Computed values

## LiMgAs [F-43m], holes
HSE06 + spin-orbit coupling results
highest power factor over relaxation time (with a coefficient of at least 100 microvolt per K, 300 K): 10 ×10¹⁰ W/(m K² s)

## tungsten(VI) oxytetrachloride [I4]
HSEsol results
calculated band gap: 2.96 eV

## K3Mn2I2Cl5 [I4/mmm]
r2SCAN+U+rVV10 results
volume: 28.8 Å³/atom

## P21 HfZrO4(001) [ferroelectric hafnia (100)] on Fm-3m SrSe(100)
r2SCAN+rVV10 with HSE06 band edges results
valence offset (film less substrate): -2.69 eV
conduction offset (film less substrate): 0.09 eV

## RaSrAmSbO6 [P-1]
r²SCAN results
field gradient Vzz (Ra): -8.90 ×10²¹ V/m²
field gradient's asymmetry (Ra): 0.92
field gradient Vzz (Sr): -5.13 ×10²¹ V/m²
field gradient's asymmetry (Sr): 0.41
quadrupole coupling size (Sr): 37.9 MHz
highest NQR line (Sr): 6.22 MHz

## Pt2MnAl [P4/mmm]
r²SCAN results
quadrupole coupling size (Al): 2.76 MHz
highest NQR line (Al): 0.828 MHz

## Rb3K3MgCl8 [R-3m]
r2SCAN+rVV10 results
volume: 33.0 Å³/atom

## Ba2Cu2Al [Immm]
r²SCAN results
nearest neighbours (Cu–Cu): 2.43 Å
nearest neighbours (Cu–Al): 2.51 Å
nearest neighbours (Ba–Cu): 3.44 Å

## Bi2HfS5 [Cmcm]
r2SCAN+rVV10 results
quadrupole coupling size (Hf): 1419 MHz
highest NQR line (Hf): 290 MHz

## Tl4AtBr3 [Cmmm]
r2SCAN+rVV10 results
distance to the next valence band: 0.09 eV

## cerium fluorosulfide [P4/nmm], T = 300 K
r²SCAN results
median free path (heat carriers): 20 nm
median speed (heat carriers): 2.6 km/s
median lifetime (heat carriers): 7.2 ps

## Tl2AcPu3O12 [R-3m]
r²SCAN results
energy of formation: -2.47 eV/atom

## Li3Cr4O8 [R-3m]
r2SCAN+U results
hole mass (in the ab plane): 3.3 m_e
hole mass (along c): 5.9 m_e

## CuMgF6 [R-3]
r²SCAN results
bulk over shear modulus: 1.28
longitudinal sound speed: 4.76 km/s
transverse sound speed: 2.95 km/s
mean sound speed: 3.25 km/s
Debye temperature: 431 K
minimum lattice thermal conductivity: 1.2 W/(m K)

## CaCu [Cmcm]
r²SCAN results
elastic constant (C44): 25.1 GPa
elastic constant (C55): 21.2 GPa
elastic constant (C66): 25.7 GPa

## BaAl2Sb2O7 [R32], holes
r2SCAN + spin-orbit coupling results
Seebeck coefficient at 300 K (doping 1e+18 per cm³): 605 μV/K
Seebeck coefficient at 300 K (doping 1e+19 per cm³): 408 μV/K
Seebeck coefficient at 300 K (doping 1e+20 per cm³): 221 μV/K
Seebeck coefficient at 300 K (doping 1e+21 per cm³): 91 μV/K